First-principles data

- Pt3Bi2Se2 (space group I213), Pb substituting for Pt, 1 in 12: r²SCAN energy of substitution 1.5 eV